First-principles data

Task: estimate the r2SCAN meta-GGA result for B_C-V_C in cubic C [Fd-3m, cubic] (remark: B_C–v_C(-3) may not be converged).
Answer: (2-/3-) triple acceptor level above the valence band 4.58 eV

Task: estimate the r2SCAN meta-GGA result for monoclinic K2HfF6 [C2/c, monoclinic] (temp. 300 K).
Answer: lattice thermal conductivity 1.2 W/mK, phonon thermal conductivity of the isotopically pure crystal 1.2 W/mK, phonon thermal conductivity for a grain size of 100 nm 1.1 W/mK, lattice thermal diffusivity (D_lat) 0.46 mm²/s, constant-volume volumetric heat capacity ρc_v 2.53 MJ/(m³ K) and heat-capacity-weighted mean anharmonic linewidth relative to frequency (%) 5.8